Within HSE06, TaW6Ru (P4/mmm) is found to have a cell volume per atom of 15.8 Å3/atom.
Ag2AuZn6 (C2/c, monoclinic) was studied in r2SCAN, where its enthalpy of formation equals -0.04 eV per atom.
YbF3 (Pnma) (at 600 K) was studied in r2SCAN, where its cutoff frequency for 50% of the phonon heat transport equals 56 1/cm and its cutoff frequency for 90% of the phonon heat transport equals 184 1/cm.
BaNiH6 (R-3m) was studied in r2SCAN, where its effective mass of holes in the a–b plane equals 2.2 m_0 and its mh* along c equals 0.62 m_0.